First-principles data

We ran PET-OMat on BeSi2As2 (I4_1/amd, tetragonal) and found that its MLIP-predicted thermal pressure coefficient αK_T at 300 K is 0.89 MPa/K.
When Re2Pa (I4_1/amd, tetragonal) is calculated with PET-OMat, the MLIP-predicted thermal pressure coefficient αK_T at 300 K is 2.34 MPa/K.
We ran PET-OMAD on Ca2PdCu2Zn4 (C2/m) and found that its MLIP-predicted thermal pressure coefficient αK_T at 300 K is 2.84 MPa/K.
When Be3V2Si (Cmcm, orthorhombic) is calculated with PET-OMAD, the MLIP-predicted thermal pressure coefficient αK_T at 300 K is 4.44 MPa/K.
When InVMoO7 (R3) is calculated with PET-MAD, the MLIP-predicted thermal pressure coefficient αK_T at 300 K is 0.35 MPa/K.
When AuCa2Sb (Fm-3m, cubic) is calculated with PET-OMAD, the MLIP-predicted thermal pressure coefficient αK_T at 300 K is 3.45 MPa/K.
We ran PET-OMAD on Bi2Ir (P2_1/c, monoclinic) and found that its MLIP-predicted thermal pressure coefficient αK_T at 300 K is 2.89 MPa/K.
We ran PET-OMAD on ZnNa2SiSe4 (I-42m, tetragonal) and found that its MLIP-predicted thermal pressure coefficient αK_T at 300 K is 2.95 MPa/K.
We ran PET-OMAD on Os2TaTi (Fm-3m, cubic) and found that its MLIP-predicted thermal pressure coefficient αK_T at 300 K is 5.27 MPa/K.
We ran PET-MAD on TiThO4 (I4_1/amd, tetragonal) and found that its MLIP-predicted thermal pressure coefficient αK_T at 300 K is 0.37 MPa/K.